{"compound": "cubic perovskite BaOsO₃", "method": "r²SCAN, quasi-harmonic to first order", "r2SCAN-calculated average linear thermal expansivity at T = 300 K [ppm/°C]": 8.2, "mean α_L (r²SCAN, 300–1000 K) [ppm/°C]": 9.4, "thermodynamic Gruneisen parameter γ_th at T = 300 K from the r2SCAN meta-GGA": 1.72, "r2SCAN thermal pressure coefficient at 300 K [MPa/K]": 4.63}
{"compound": "orthorhombic SrRh₅P₂", "space_group": "Immm", "method": "r²SCAN, quasi-harmonic to first order", "r2SCAN-calculated average linear thermal expansivity at T = 300 K [ppm/°C]": 11.1, "mean α_L (r²SCAN, 300–1000 K) [ppm/°C]": 11.6, "thermodynamic Gruneisen parameter γ_th at T = 300 K from the r2SCAN meta-GGA": 2.16, "r2SCAN thermal pressure coefficient at 300 K [MPa/K]": 5.27}
{"compound": "monoclinic Gd₆C₃Cl₅", "space_group": "C2/m", "method": "r²SCAN, quasi-harmonic to first order", "r2SCAN-calculated average linear thermal expansivity at T = 300 K [ppm/°C]": 11.9, "mean α_L (r²SCAN, 300–1000 K) [ppm/°C]": 12.6, "thermodynamic Gruneisen parameter γ_th at T = 300 K from the r2SCAN meta-GGA": 0.96, "r2SCAN thermal pressure coefficient at 300 K [MPa/K]": 1.64}
{"compound": "orthorhombic GdNiAl₂", "space_group": "Cmcm", "method": "r²SCAN, quasi-harmonic to first order", "r2SCAN-calculated average linear thermal expansivity at T = 300 K [ppm/°C]": 9.52, "mean α_L (r²SCAN, 300–1000 K) [ppm/°C]": 10.1, "thermodynamic Gruneisen parameter γ_th at T = 300 K from the r2SCAN meta-GGA": 1.18, "r2SCAN thermal pressure coefficient at 300 K [MPa/K]": 2.50, "axial thermal expansivity along a at T = 300 K from r²SCAN [ppm/°C]": 11.9, "linear thermal expansion coefficient along the b axis at 300 K (r2SCAN) [ppm/°C]": 4.4}
{"compound": "Th6Mn23-type Zr₆Fe₂₃", "space_group": "Fm3̄m", "method": "r²SCAN, quasi-harmonic to first order", "r2SCAN-calculated average linear thermal expansivity at T = 300 K [ppm/°C]": 9.4, "mean α_L (r²SCAN, 300–1000 K) [ppm/°C]": 10.2, "thermodynamic Gruneisen parameter γ_th at T = 300 K from the r2SCAN meta-GGA": 1.43, "r2SCAN thermal pressure coefficient at 300 K [MPa/K]": 3.93}
{"compound": "rock-salt CaO", "space_group": "Fm-3m", "method": "r²SCAN, quasi-harmonic to first order", "r2SCAN-calculated average linear thermal expansivity at T = 300 K [ppm/°C]": 11.6, "mean α_L (r²SCAN, 300–1000 K) [ppm/°C]": 12.9, "thermodynamic Gruneisen parameter γ_th at T = 300 K from the r2SCAN meta-GGA": 1.57, "r2SCAN thermal pressure coefficient at 300 K [MPa/K]": 3.94, "lab value": "linear thermal expansion coefficient 13 10⁻⁶/K (ceramic, 298 to 673 K, 96.3% dense), Grüneisen parameter 1.35 (300 K)"}